Calculated properties

Ti5CN4 in R-3m by DFT-PBEsol -> e-ph-limited resistivity at 300 K, minimised over current direction 15.86 uOhm cm, resistivity anisotropy ρ_max/ρ_min 1.03, phonon-limited electrical resistivity at 77 K from the Ziman formula 0.90 uOhm cm, phonon-limited temperature coefficient of resistivity α (300 K) 0.463 % per K, Drude transport lifetime τtr at T = 300 K 7.0 fs, PBEsol plasma energy 6.58 eV
Cu4AlSi in P2_1/m, spin-orbit: if heavy by DFT-r2SCAN -> e-ph-limited resistivity at 300 K, minimised over current direction 4.86 uOhm cm, resistivity anisotropy ρ_max/ρ_min 1.88, phonon contribution to the resistivity at 77 K from Ziman's formula with the r2SCAN functional and any spin-orbit coupling (SOC) correction 0.92 uOhm cm, phonon-limited TCR at 300 K (r2SCAN, including any SOC correction) 0.380 % per K, Drude relaxation time at 300 K (r2SCAN, with any spin-orbit correction) 23.5 fs, bare plasma frequency from the r2SCAN functional, after any correction for spin-orbit effects 5.44 eV
ScZr2N3 in P-3m1 by DFT-r2SCAN -> e-ph-limited resistivity at 300 K, minimised over current direction 15.54 uOhm cm
Fe5CoNi4 in P4/m by DFT-PBEsol -> e-ph-limited resistivity at 300 K, minimised over current direction 4.29 uOhm cm, mean spin polarisation of the phonon-limited current 82 %, magnitude of the average transport spin polarization (electron–phonon scattering only) 82 %, maximum spin polarization of the phonon-limited current over all directions 85 %